{"compound": "WGe2 (tungsten germanide)", "space_group": "No. 139", "system": "(101)-oriented surface, 9.2-Å-thick slab", "method": "DFT (PBEsol)", "surface energy per unit area [J/m2]": 1.72}
{"compound": "NiPd intermetallic", "space_group": "No. 12", "method": "DFT (r2SCAN)", "bulk elastic modulus [GPa]": 189}
{"compound": "ZnTi5N6 (zinc titanium nitride)", "space_group": "No. 12", "method": "DFT (r2SCAN)", "mass density [g/cc]": 5.64, "signed distance to the hull of all other phases (positive above) [meV atom⁻¹]": 56, "energy of cohesion [eV atom⁻¹]": 6.08, "D(EF) [per eV per atom]": 0.36}
{"compound": "K2Mn3Te4 (potassium manganese telluride)", "space_group": "No. 72", "system": "T = 300 K", "method": "r²SCAN+rVV10", "lattice thermal conductivity κL of an individual 100 nm crystallite along the a axis [W/(m K)]": 0.77, "κL ∥ b (within one 100 nm grain) [W/(m K)]": 0.77, "lattice contribution to the thermal conductivity along c within one grain of size 100 nm [W/(m K)]": 0.47}
{"compound": "YZr2Ta3C6 (yttrium zirconium tantalum carbide)", "space_group": "No. 12", "method": "DFT (r2SCAN)", "net magnetic moment μ [μ_B/atom]": 0.00}
{"compound": "TlSe-type InGaTe2", "space_group": "No. 140", "system": "cadmium-for-indium substitution, 1 in every 8 substituted", "method": "SOGGA11", "remark": "doubtful: it relaxed to a cell whose proportions differ from the given one's by over 8%", "ΔE_sub [eV]": 0.20}
{"compound": "La2CoN2 (lanthanum cobalt nitride)", "space_group": "No. 139", "system": "double counting: fixed, bands: pbesol, kelvin: 600", "method": "PBEsol+DMFT at 600 K with no U on the anions and a fixed double counting", "relative DMFT spectral weight of the magnetic ions at the poorer gap edge (taken as 0 for no gap or a gap set by a wide band) [%]": 0.00}
{"compound": "CaCdAs (calcium cadmium arsenide)", "space_group": "No. 12", "method": "DFT (PBEsol)", "ΔEf [eV atom⁻¹]": -0.73}